First-principles data

formula & symmetry & case & functional & remark & result \\
\hline
Be$_{4}$Te$_{3}$Se & P-4m2 & T = 300 K & r2SCAN & - & phonon thermal conductivity (κ$_{ph}$) 40 W m-1 K-1; isotope-pure lattice thermal conductivity (LTC) 55 W m-1 K-1; lattice thermal conductivity κ$_{L}$ for 100 nm grains 16 W m-1 K-1; thermal diffusivity of the lattice 25 mm²/s; constant-volume heat capacity 1.61 MJ/(m³ K); heat-capacity-weighted anharmonic phonon linewidth as a percentage of frequency 0.35 \\
PtPdLaCa & Amm2 & - & r2SCAN & - & absolute value of eQV_zz/h at the lanthanum nucleus 8.16 MHz; highest ν$_{NQR}$(La) 1.65 MHz; V$_{zz}$(Pd) 8.13 ×10²¹ V/m²; EFG asymmetry (Pd) 0.58; absolute value of eQV_zz/h at the palladium nucleus 130 MHz; highest ν$_{NQR}$(Pd) 36.8 MHz \\
γ-Ge$_{3}$N$_{4}$ & - & germanium self-interstitial (Ge$_{i}$) & r²SCAN with HSE06 band edges & further charges may be stable & emission linewidth at room temperature for hole capture by the 0 charge state 0.43 eV \\
CdGeAs$_{2}$ & C2 & - & vdW-DF-cx & - & electronic DOS in a window of about ±0.4 eV centered on the Fermi energy 0.238 states/eV per atom \\